Calculated properties

Sc10Ga3As3 (P-62m) by r2SCAN meta-GGA -> per-atom electron population of the occupied As(4s) states 1.6, centre of gravity of the occupied As 4s states with respect to the Fermi energy -11.62 eV, per-atom electron population of the occupied As(4p) states 4.0, centre of gravity of the occupied As 4p states with respect to the Fermi energy -3.63 eV
Tb3Au5Zn (Cmcm) by r2SCAN meta-GGA -> per-atom electron population of the occupied Tb(5d) states 2.3, centre of gravity of the occupied Tb 5d states with respect to the Fermi energy -2.80 eV, per-atom electron population of the occupied Au(5d) states 9.6, centre of gravity of the occupied Au 5d states with respect to the Fermi energy -5.02 eV, per-atom electron population of the occupied Zn(3d) states 10, centre of gravity of the occupied Zn 3d states with respect to the Fermi energy -7.61 eV
kagome metal potassium vanadium antimonide by r²SCAN+rVV10 -> per-atom electron population of the occupied Sb(5p) states 3.5, centre of gravity of the occupied Sb 5p states with respect to the Fermi energy -3.27 eV
Be2SeS (I-42d) by r2SCAN meta-GGA -> per-atom electron population of the occupied Se(4p) states 4.3, Se 4p-band center vs. VBM (occupied states) -2.46 eV, per-atom electron population of the occupied S(3p) states 4.5, S 3p-band center vs. VBM (occupied states) -3.17 eV
BaWF₆ (C2/m) by r²SCAN+U -> per-atom electron population of the occupied Ba(5p) states 6.0, Ba 5p-band center vs. VBM (occupied states) -11.62 eV, per-atom electron population of the occupied W(5d) states 3.3, W 5d-band center vs. VBM (occupied states) -3.92 eV, per-atom electron population of the occupied F(2p) states 5.6, F 2p-band center vs. VBM (occupied states) -4.86 eV
C₅H₁₀Cl₃MoO₂ (P1̄) by r²SCAN+rVV10 -> per-atom electron population of the occupied Mo(4d) states 3.8, Mo 4d-band center vs. VBM (occupied states) -4.35 eV, per-atom electron population of the occupied H(1s) states 0.7, H 1s-band center vs. VBM (occupied states) -5.04 eV, per-atom electron population of the occupied C(2p) states 2.9, C 2p-band center vs. VBM (occupied states) -4.95 eV
TlPbRuCl6 (P-31c) by r²SCAN+rVV10 -> per-atom electron population of the occupied Tl(6s) states 2.0, Tl 6s-band center vs. VBM (occupied states) -4.17 eV, per-atom electron population of the occupied Tl(6p) states 0.8, per-atom electron population of the occupied Pb(6s) states 2.0, Pb 6s-band center vs. VBM (occupied states) -7.42 eV, per-atom electron population of the occupied Pb(6p) states 1.2
Tl₂SbCl₃F₂ (P1̄) by r²SCAN+rVV10 -> per-atom electron population of the occupied Sb(5p) states 1.4, Sb 5p-band center vs. VBM (occupied states) -4.59 eV, per-atom electron population of the occupied Cl(3p) states 5.4, Cl 3p-band center vs. VBM (occupied states) -2.37 eV, per-atom electron population of the occupied F(2p) states 5.6, F 2p-band center vs. VBM (occupied states) -4.71 eV